Formula & Symmetry & Theory & Result \\
\hline
NaFeO2 & I-42d, tetragonal & hybrid DFT (HSE06) & volume of the conventional unit cell (16 atoms) 216.2 Å³; volume per atom 13.51 Å³ \\
YZrGe2 & Cmcm, orthorhombic & r2SCAN+rVV10 & unit cell volume (16 atoms) 328.8 Å³ \\
Ba3Pt2ZrO9 & P6_3/mmc, hexagonal & DFT (r2SCAN) & unit-cell volume 429.6 Å³; number of atoms in the cell 30 \\
HfTiN2O & I4mm, tetragonal & B3PW91 & unit-cell volume 155.8 Å³; number of atoms in the cell 10 \\
ScRu2CoGa4 & R-3m, rhombohedral & DFT (PBEsol) & volume of the unit cell (hexagonal axes, Z = 3) 333.1 Å³ \\
CaBiMn2O6 & Pmn2_1, orthorhombic & r2SCAN+U & cell volume V (20 atoms) 223.4 Å³; volume per atom 11.17 Å³ \\
V3N2 & R-3c, rhombohedral & DFT (r2SCAN) & unit cell volume (hexagonal axes) 291.3 Å³; number of formula units Z 6 \\
AlB2-type NbB2 & P6/mmm, hexagonal & MACE-MPA-0 (machine-learned potential) & unit-cell volume 28.62 Å³; number of formula units Z 1; volume per atom 9.541 Å³ \\
ZnSe2O5 & Pbcn & DFT (r2SCAN) & conventional cell volume 429.8 Å³; number of formula units Z 4 \\
HfWO5 & Pm, monoclinic & DFT (r2SCAN) & volume of the unit cell 180.7 Å³; number of formula units Z 2 \\
InBSb2 & R3m & DFT (PBE) & volume of the unit cell (hexagonal axes) 327.9 Å³; number of formula units Z 3 \\
Li2La2Sb3As & I4mm & DFT (PBE) & conventional cell volume (16 atoms) 408.8 Å³ \\
TiSiP & P4/nmm & DFT (r2SCAN) & cell volume 88.38 Å³; number of atoms in the cell 6 \\
RhPtAl2 & I4/mmm & r2SCAN+SOC & unit cell volume 110.2 Å³; number of formula units Z 2 \\
La2CuAuZn4SnGe & Amm2 & DFT (PBEsol) & cell volume V 395.6 Å³; number of atoms in the cell 20; volume per atom 19.78 Å³ \\
rutile GeO2 & P42/mnm & rigid-ion Morse (force field) & unit cell volume 56.42 Å³; number of formula units Z 2 \\
hexagonal close-packed Lu & - & SevenNet-l3i5 (machine-learned potential) & unit cell volume (2 atoms) 59.08 Å³ \\
V2O5 & I4/mmm & RPBE & cell volume V 221.6 Å³; number of atoms in the cell 14 \\
TiRuFeGe & F-43m, cubic & PET-OMat-S (machine-learned potential) & unit cell volume 210.9 Å³; number of atoms in the cell 16; volume per atom 13.18 Å³ \\
NbIr3 & P6_3/mmc, hexagonal & MACE-MPA-0 (machine-learned potential) & unit cell volume 120.8 Å³; number of atoms in the cell 8 \\
BaCa2PbS & P4/mmm, tetragonal & MACE-MPA-0 (machine-learned potential) & cell volume V 180.1 Å³; number of formula units Z 1; volume per atom 36.03 Å³ \\
Co2O(CO3)2 & C2 & r2SCAN+U & volume of the conventional unit cell 1093 Å³; number of formula units Z 6 \\
SnSiO4 & Pmn21 & rigid-ion Morse (force field) & unit cell volume (12 atoms) 121.5 Å³ \\
ThCr2Si2 & I4/mmm, tetragonal & DFT (PBEsol) & volume of the unit cell (10 atoms) 167.9 Å³ \\
Pb2MgSe3 & P2_1/m, monoclinic & r2SCAN+rVV10 & volume of the unit cell 312.8 Å³; number of formula units Z 2 \\
AgLi3Se2 & Cmme & PET-OMat-S (machine-learned potential) & cell volume (24 atoms) 637.6 Å³ \\
YLuCo2 & Pm, monoclinic & DFT (PBEsol) & volume of the unit cell 74.03 Å³; number of formula units Z 1 \\
Sn4AsI5 & C2/m & DFT (LDA) & unit cell volume (20 atoms) 698.1 Å³ \\
tetragonal LaVO4 & I41/amd & SCAN+rVV10 & unit-cell volume 360.3 Å³; number of formula units Z 4 \\
NaFeS3 & R-3, rhombohedral & WC & cell volume V (hexagonal axes, Z = 6) 564.6 Å³ \\
ZrNbZn6 & P4/mmm & GAM & unit cell volume 131.3 Å³; number of atoms in the cell 8 \\
LiAl(PO4)(OH) & P-1 & r2SCAN0 & unit cell volume 157.9 Å³; number of formula units Z 2 \\